First-principles data

Formula	Symmetry	Case	Method	Result
NaLiH₄O₂BrI	Pm	-	r²SCAN	formation enthalpy -1.3 eV/atom
SrMg₂N₂(101̄1)/tetragonal GeO₂(100) interface	-	-	r²SCAN+rVV10	W_sep 0.84 J/m²; shortest distance across the interface 2.05 Å; interface dipole -3.01 eV
Ag₂AlBS₄	I4̄	-	r²SCAN + spin-orbit coupling	spin splitting of the valence band 20 meV; magnitude of the conduction-band spin splitting 0.00 meV
Cd3AsClI2	Pm	-	r²SCAN	min. optical phonon freq. at Γ (imag. as negative) 22.76 cm^-1
A15 V₃Al	-	-	r²SCAN	reflectivity (450 nm) 55 %; reflectivity (550 nm) 58 %; reflectivity (633 nm) 56 %; reflectivity (650 nm) 56 %
Sn3GeS4Se4	Pm	sheet, 2 layers	rVV10	CBM depth below vacuum 5.8 eV
Cu₂Al₂TeS₃	C2	conduction electrons	r²SCAN + spin-orbit coupling	max. power factor/τ (Seebeck magnitude ≥ 100 μV/K, T = 300 K) 2.1 ×10¹⁰ W/(m K² s); max. power factor/τ (Seebeck magnitude ≥ 100 μV/K, T = 600 K) 7.2 ×10¹⁰ W/(m K² s); max. power factor/τ (Seebeck magnitude ≥ 100 μV/K, T = 900 K) 20 ×10¹⁰ W/(m K² s)
CaMnO₂	Fd3̄m	-	r²SCAN+U	Mn 3d electron count per atom (filled states) 5.2; occupied Mn 3d band center relative to the valence band maximum -2.59 eV; O 2p electron count per atom (filled states) 5.3; occupied O 2p band center relative to the valence band maximum -3.01 eV
Ba₆Y₂W₃O₁₈	R3̄m	-	r²SCAN	highest polar LO phonon frequency 848 cm^-1
SnTe	Pnma	Co-on-Sn substitution (Co_Sn)	r²SCAN+rVV10 with HSE06 band edges	E_ZPL (hole capture, initial charge -1) 0.29 eV; Franck-Condon shift dFC for capture of a hole by a center of charge -1 0.13 eV; ⟨ħω⟩ (h⁺ capture, initial q = -1) 10 meV; classical barrier for nonradiative hole capture in charge state -1 0.05 eV
KNa₃InGa₃BiSb₁₅	Pm	temperature: 300	r²SCAN+rVV10	r2SCAN-BTE phonon thermal conductivity at 300 K, maximised over all directions 1.01 W/mK; average LTC at 300 K excluding isotope scattering, from r2SCAN Boltzmann transport calculations 0.53 W/mK; 4ph scattering rate Γ_4ph normalised by the total rate for heat-carrying modes at 300 K (BTE with r2SCAN force constants) 22.6 %; κ-weighted median phonon MFP (r2SCAN, BTE, 300 K) 8.3 nm; aa component of the lattice thermal conductivity tensor at 300 K (BTE with r2SCAN force constants) 0.27 W/mK; lattice contribution to the thermal conductivity along b at 300 K (Boltzmann transport, r2SCAN meta-GGA) 1.01 W/mK
BaSrAgAu	F4̄3m	-	r²SCAN	DOS at the Fermi level 0.74 per eV per atom